First-principles data

DFT (r2SCAN) run on IrNa₂H₂F₈ (C2/m) finished: TCW = 0.037 K
DFT (r2SCAN) run on In₅CoTi (P4/mmm) (remark: The state that began with all its spins parallel has lost its moments, and lies 43 meV per spin above this order in r2SCAN, which is far less than parallel spins do in the model. So its spins don't follow the model, and none of these values can be relied on) finished: TCW = -382 K
r2SCAN+U+rVV10 run on Pb5Cu2(CO3)(SO4)3(OH)6 (Pmn21) finished: TCW = -9.2 K
DFT (r2SCAN) run on MnNaSb (P4/nmm) finished: TCW = -1810 K, slowest magnon speed = 9.7 km s⁻¹
r2SCAN+rVV10 run on C₅H₅ClCuN₂O₃ (C2/c) finished: TCW = -5.0 K
r2SCAN+U run on Mn₅OF₁₁ (P1) finished: TCW = 243 K
DFT (r2SCAN) run on Ruddlesden-Popper Al₂Gd₂SrO₇ finished: TCW = -13 K
r2SCAN+U run on MoMnSr₂O₆ (I4/m) finished: TCW = 18 K